We ran HSE06 hybrid DFT on FePt (space group Pmma) and found that its total spin moment is 0.00 μB/formula unit.
When Rh2CoAl3 (space group P4/mmm) is calculated with DFT (PBEsol), the total spin moment is 0.24 μB/formula unit.
When BS (space group R3m) is calculated with HSE06+D3, the total spin moment is 0.00 μB/formula unit.
We ran r2SCAN meta-GGA on EuTc(PO4)2 (space group C2/m) and found that its total spin moment is 4.00 μB/formula unit.
We ran HSE06 hybrid DFT on Ti3Au5 (space group P4/mmm) and found that its total spin moment is 2.70 μB/formula unit.
When RuFe5Pt2 (space group Cmmm) is calculated with WC (remark: another spin order may be lower), the total spin moment is 13.83 μB/formula unit.
We ran r2SCAN meta-GGA on Na3Ca2Ru2Si2 (space group I4/mmm) and found that its total spin moment is 0.00 μB/formula unit.
When MgCo2O4 (space group Fd-3m) is calculated with r2SCAN+U, the total spin moment is 0.00 μB/formula unit.
When Y2NiSnSe6 (space group P-31m) is calculated with r2SCAN+rVV10, the total spin moment is 0.00 μB/formula unit.
When NpAs2 (space group P4/nmm) is calculated with PBEsol+SOC (remark: other calculations of this phase find no net moment), the total spin moment is 2.34 μB/formula unit.
When VTe (space group P4/nmm) is calculated with r2SCAN+rVV10, the total spin moment is 0.00 μB/formula unit.
When VMoCl6 (space group R-3) is calculated with HSE06 hybrid DFT, the total spin moment is 5.00 μB/formula unit.
We ran r2SCAN meta-GGA on TiCo4Cu3 (space group I4/mmm) (remark: doubtful; another spin order may be lower) and found that its total spin moment is 5.78 μB/formula unit.
When Mn3SnC (space group R-3m) is calculated with DFT (PBE), the total spin moment is 0.00 μB/formula unit.
We ran r2SCANh on Li2CaTe2 (space group P-3m1) and found that its total spin moment is 0.00 μB/formula unit.
We ran r2SCAN meta-GGA on rutile NbO2 and found that its total spin moment is 0.00 μB/formula unit.
We ran HSEsol on PtTeCl (space group Pnma) and found that its total spin moment is 0.00 μB/formula unit.
When Y5Se4 (space group I4/m) is calculated with DFT (PBEsol), the total spin moment is 0.00 μB/formula unit.
We ran HSEsol on Cs11LiPd6I12Cl24 (space group P1) and found that its total spin moment is 0.00 μB/formula unit.
When Ba2MnH7 (space group Imm2) is calculated with r2SCAN meta-GGA, the total spin moment is 0.00 μB/formula unit.
When CsKAuF6 (space group Cm) is calculated with r2SCAN meta-GGA, the total spin moment is 0.00 μB/formula unit.
We ran DFT (PBEsol) on Eu2CrMnBi4 (space group Imm2) and found that its total spin moment is 0.30 μB/formula unit.
We ran r2SCAN meta-GGA on CaZn2TcN4 (space group Pmn2_1) and found that its total spin moment is 0.00 μB/formula unit.
When BaSrIn2Se5 (space group I4/mcm) is calculated with r2SCAN meta-GGA, the total spin moment is 0.00 μB/formula unit.
When YCo2B2 (space group C2/c) is calculated with DFT (PBE), the total spin moment is 0.00 μB/formula unit.
When K3SbSe3S (space group R3c) is calculated with r2SCAN meta-GGA, the total spin moment is 0.00 μB/formula unit.
When YFe6Ge6 (space group P6/mmm) is calculated with r2SCAN meta-GGA, the total spin moment is 0.00 μB/formula unit.
We ran DFT (PBE) on rocksalt GdN and found that its total spin moment is 7.0 μB/formula unit.
We ran r2SCAN+U on MgMnSi2O6 (space group C2/c) and found that its total spin moment is 0.00 μB/formula unit.
When La3PtIn5 (space group P-62m) is calculated with r2SCAN meta-GGA, the total spin moment is 0.00 μB/formula unit.
We ran r2SCAN meta-GGA on Sc2BiSe (space group P6_3/mmc) and found that its total spin moment is 0.00 μB/formula unit.
We ran r2SCAN meta-GGA on BaIn2Te2S2 (space group Cccm) and found that its total spin moment is 0.00 μB/formula unit.